DFT results

chromium dinitride (CrN₂) (space group P6₃/mmc) by G₀W₀@r2SCAN → calculated least direct gap by G0W0 with spin-orbit coupling 0.99 eV, calculated excess of the least direct gap over the band gap by G0W0 with spin-orbit coupling 0.00 eV
Cr₄Rh₂Ir₃ (space group C2/m) by r2SCAN → electrons per atom (filled shells, Cr 3d) 4.9, band centre from the Fermi level (filled shells, Cr 3d) -2.05 eV, electrons per atom (filled shells, Rh 4d) 8.2, band centre from the Fermi level (filled shells, Rh 4d) -3.02 eV, electrons per atom (filled shells, Ir 5d) 7.9, band centre from the Fermi level (filled shells, Ir 5d) -3.35 eV
AuInS₂ (space group R3̄m) by r2SCAN+rVV10 → calculated smallest direct gap 1.494 eV
Li₂BeGeO₄ (space group I4̄) by r2SCAN → net moment 0.00 μB/atom
LaCr₂Al₂₀ (space group Fd3̄m) by r2SCAN → mean phonon frequency (La) 122 cm-1, mean phonon frequency (Cr) 230 cm-1, mean phonon frequency (Al) 239 cm-1
La₂RhAg (space group R3̄m) by r2SCAN → plasma frequency 2.95 eV, rms Fermi velocity 4.99 ×10⁵ m/s, resistivity times mean free path 29.8 ×10⁻¹⁶ Ω m², lowest plasma frequency 2.66 eV, highest plasma frequency 3.45 eV, resistivity times mean free path along best axis 22.1 ×10⁻¹⁶ Ω m²
smirnite (Bi₂O₂(TeO₃)), (120) surface, Te-terminated, with BiO beneath, from the bulk band edges by HSE06 → surface electron affinity 2.50 eV
baddeleyite-type niobium oxynitride (space group P2₁/c), carbon substituting for oxygen by r2SCAN with HSE06 band edges (remark: further charges may be stable) → emission width at 300 K (electron capture at charge +3) 0.55 eV
C₆H₁₈B₃Cl₆N₃Si₃ (space group R3c) by r2SCAN+rVV10 → field gradient Vzz (B) 3.15 ×10²¹ V/m², field gradient's asymmetry (B) 0.08, quadrupole coupling size (B) 3.09 MHz, highest NQR line (B) 1.55 MHz
ZnCd5S4Te2 (space group P1) by PBEsol → lowest optical phonon at the zone centre (negative if imaginary) 36.12 cm⁻¹
Tl2(SeH)Cl (space group P21/m) by r2SCAN+rVV10 → field gradient Vzz (H) 1.75 ×10²¹ V/m², field gradient's asymmetry (H) 0.01, quadrupole coupling size (H) 0.121 MHz, highest NQR line (H) 0.091 MHz, field gradient Vzz (Se) 36.9 ×10²¹ V/m², field gradient's asymmetry (Se) 0.02
Ni₅ZnGa₂ (space group Cmmm) by r2SCAN → quadrupole coupling size (Ga) 3.21 MHz, highest NQR line (Ga) 1.61 MHz
Ga(010) on Mg2SiO4(100) (olivine structure) by r2SCAN+rVV10 (remark: this method failed a lab check: a work of adhesion's change between two substrates) → work of separation 0.79 J/m², work of adhesion (at most twice the metal's surface energy) 0.79 J/m², contact angle 114 degrees
Mg₂HfIn (space group P4/mmm) by PBEsol → elastic constant C13 41.84 GPa, elastic constant C33 117.6 GPa, elastic constant C44 57.60 GPa, Drude plasma energy (mean over directions) 4.247 eV, Drude plasma energy (in the basal plane) 4.285 eV, Drude plasma energy (along c) 4.169 eV
Nb₂Fe₃Al (space group P6₃/mmc) by r2SCAN → reflectance (450 nm) 56 %, reflectance (550 nm) 56 %, reflectance (633 nm) 59 %, reflectance (650 nm) 59 %
FeRhPdCu (space group F4̄3m) by r2SCAN → nearest neighbours (Fe–Pd) 2.58 Å, nearest neighbours (Fe–Rh) 2.58 Å, nearest neighbours (Rh–Cu) 2.58 Å
AgCr2S4 (space group C2/m) by r2SCAN → plasma frequency 1.92 eV, rms Fermi velocity 2.56 ×10⁵ m/s, resistivity times mean free path 36.8 ×10⁻¹⁶ Ω m², lowest plasma frequency 1.76 eV, highest plasma frequency 2.02 eV, resistivity times mean free path along best axis 34.1 ×10⁻¹⁶ Ω m²
Na3Sc2PaSe6 (space group C2/m) by r2SCAN → net moment 0.00 μB/atom
K₂NaTlO₃ (space group P2₁/c) by r2SCAN + SOC → r2SCAN gap with the coupling 1.72 eV
Ca₆Ag₃N (space group P2₁/c) by r2SCAN → mean Bader charge (Ca) 1.31 e, mean Bader charge (Ag) -1.92 e, mean Bader charge (N) -2.13 e
BiZn2IrO8 (space group Cmmm) by r2SCAN → electrons per atom (filled shells, Bi 6s) 1.1, band centre from the Fermi level (filled shells, Bi 6s) -9.12 eV, electrons per atom (filled shells, Bi 6p) 1.1, band centre from the Fermi level (filled shells, Bi 6p) -4.44 eV, electrons per atom (filled shells, Zn 3d) 9.9, band centre from the Fermi level (filled shells, Zn 3d) -4.78 eV
Rb₂Zr₃OF₁₂ (space group R3̄m), absolute temperature 300 K by r2SCAN → frequency below which heat is carried in 100 nm grains (50%) 68 cm-1, frequency below which heat is carried in 100 nm grains (90%) 227 cm-1
Sr3P2 (space group Ia-3), at 300 K by r2SCAN+rVV10 → cubic forces at classical thermal displacements percent of harmonic 19, four phonon percent of heat carrying phonons scattering 3, tunnelling percent of conductivity 9
SnNbI₆ (space group C2/m) by r2SCAN+rVV10 → energy above hull 59 meV/atom, cohesive energy 2.87 eV/atom, density 4.85 g/cm³, formation energy with spin-orbit coupling -0.482 eV/atom
ordered Ca₃SbAs₀.₅P₀.₅ (space group P2₁/c), missing antimony atom by HSE06 → transition level above valence band (+3/+2) 0.46 eV, transition level below conduction band (+3/+2) 1.23 eV, transition level above valence band (+2/+1) 0.86 eV, transition level below conduction band (+2/+1) 0.83 eV, transition level above valence band (+1/0) 1.63 eV, transition level below conduction band (+1/0) 0.06 eV
Cr₂Ni₅Ir₂ (space group P1̄) by r2SCAN → field gradient Vzz (Cr) -1.39 ×10²¹ V/m², field gradient's asymmetry (Cr) 0.62, quadrupole coupling size (Cr) 5.06 MHz, highest NQR line (Cr) 2.69 MHz
LiICl₂ (space group P6₃/mmc) by r2SCAN → calculated smallest direct gap 1.043 eV
Ge₂₀H₄₆N₂O₂Zn₂ (space group P1̄) by LDA (remark: doubtful: it includes the strain energy of another functional's geometry) → energy of formation -0.01 eV/atom
PbZrO₄ (space group I4₁md) by r2SCAN (remark: signs depend on the cell's orientation) → Pockels coefficient (r13) 2.04 pm/V, Pockels coefficient (r51) -1.28 pm/V, Pockels coefficient (r33) 0.20 pm/V
PbZrO₃(100)/HgCdTe₂(100) [zincblende (110)] by r2SCAN+rVV10 → work of separation 0.34 J/m², shortest distance across 2.22 Å, interface dipole -0.54 eV
Ag₃SbTe₄ (space group C2/m), (100) surface by r2SCAN+rVV10 → surface energy 0.46 J/m2
CrSn(SO₄)₂ (space group C2/m) by r2SCAN+U → electrons per atom (filled shells, S 3p) 1.2, band centre from the valence band top (filled shells, S 3p) -9.15 eV, electrons per atom (filled shells, O 2p) 4.7, band centre from the valence band top (filled shells, O 2p) -5.84 eV